First-principles data

According to DFT-r2SCAN, monoclinic Cs2 F4 O2 Re1 [No. 12] has a saturation magnetisation μ_0M_s of 0.068 T.
According to r2SCAN+U, orthorhombic Co1 Mg1 Ni1 O4 [No. 74] has a saturation magnetisation μ_0M_s of 0.17 T and a spin polarization of the density of states at the Fermi level of 100 %.
At the r2SCAN+U level, rhombohedral Co1 Mn4 O8 [No. 166] shows a saturation magnetisation μ_0M_s of 0.85 T.
At the DFT-r2SCAN level, NiRuIr3 [P21/m] shows a saturation magnetisation μ_0M_s of 0.24 T and a spin polarization of the density of states at the Fermi level of 12 %.
At the DFT-r2SCAN level, orthorhombic Ca1 Eu4 F10 [No. 71] shows a saturation magnetisation μ_0M_s of 1.38 T.
According to r2SCAN+rVV10, orthorhombic Cl2 I2 Ru1 [No. 65] has a saturation magnetisation μ_0M_s of 0.063 T and a spin polarization of the density of states at the Fermi level of -74 %.
At the DFT-r2SCAN level, Sc6Si2C [Fm-3m] shows a saturation magnetisation μ_0M_s of 0.12 T and a spin polarization of the density of states at the Fermi level of 2 %.
At the r2SCAN+rVV10 level, monoclinic Li2 Se4 Tl2 U1 [No. 12] shows a saturation magnetisation μ_0M_s of 0.10 T.